formula; symmetry; theory; result
Sn4CdMgSr2O12; R3, rhombohedral; hybrid DFT (HSE06); "cell volume V (hexagonal axes) 796.2 Å³; number of atoms in the cell 60"
InAlSc4N6; Cmmm, orthorhombic; PET-MAD-S 1.6+D3(BJ) (machine-learned potential); "cell volume V 262.8 Å³; number of atoms in the cell 24"
NbBiLi2O6; Amm2, orthorhombic; MACE-MPA-0 (machine-learned potential); "cell volume V 309.1 Å³; number of formula units Z 2"
GaHg3Ba4; Pmm2, orthorhombic; DFT (PBEsol); "cell volume V 281.8 Å³; number of atoms in the cell 8"
PbSnSTe; Cm, monoclinic; PET-MAD-S 1.6 (machine-learned potential); cell volume V (Z = 2) 240.6 Å³
CaYCuTe2S; Cmcm; DFT (r2SCAN); "cell volume V 605.5 Å³; number of atoms in the cell 24; volume per atom 25.23 Å³"
NbBiTe4; P21/m, monoclinic; DFT (r2SCAN); cell volume V (Z = 2) 377.2 Å³
2H-ZnS; -; DFT (PBE); "cell volume V 80.81 Å³; number of formula units Z 2"
CsBF4; Pnma, orthorhombic; DFT (r2SCAN); cell volume V (Z = 4) 424.6 Å³
Ti3IrSi4; Pm; DFT (PBE); "cell volume V 117.1 Å³; number of atoms in the cell 8"
Ta2W4Nb; R-3m; DFT (r2SCAN); cell volume V (hexagonal axes, Z = 3) 349.4 Å³
AlMnMg; Pmmm, orthorhombic; MACE-MPA-0 (machine-learned potential); "cell volume V 56.41 Å³; number of atoms in the cell 3"
VO(AsO4); Cc; DFT (r2SCAN); "cell volume V 367.1 Å³; number of formula units Z 4"
MoLa2MgO6; R-3, rhombohedral; PET-OMat-S (machine-learned potential); cell volume V (hexagonal axes, Z = 3) 388.8 Å³
Zn2P2S6; C2/m, monoclinic; DFT (PBE); "cell volume V 469.0 Å³; number of atoms in the cell 20"
NaSe; P-62m, hexagonal; DFT (r2SCAN); cell volume V (12 atoms) 310.9 Å³
NiPtIrTa; I-4m2, tetragonal; MACE-MPA-0 (machine-learned potential); "cell volume V 116.7 Å³; number of atoms in the cell 8"
ZnNi2Mn; Pmmm, orthorhombic; PBE+rVV10L; "cell volume V (4 atoms) 48.04 Å³; volume per atom 12.01 Å³"
cubic Laves phase W2Zr; -; optB88-vdW; "cell volume V 446.7 Å³; number of atoms in the cell 24"
L12 YAl3; -; hybrid DFT (HSE06); "cell volume V 76.42 Å³; number of atoms in the cell 4; volume per atom 19.11 Å³"
InSbTe3; P21/m, monoclinic; DFT (r2SCAN); "cell volume V 348.5 Å³; number of atoms in the cell 10; volume per atom 34.85 Å³"
WGeSi; Cm, monoclinic; MACE-MPA-0 (machine-learned potential); "cell volume V 345.6 Å³; number of formula units Z 8; volume per atom 14.40 Å³"
InAu2LaO4; C2/m, monoclinic; DFT (r2SCAN); "cell volume V (Z = 2) 274.4 Å³; volume per atom 17.15 Å³"
InAg5; P-62m, hexagonal; SevenNet-0 (machine-learned potential); "cell volume V 112.4 Å³; number of atoms in the cell 6"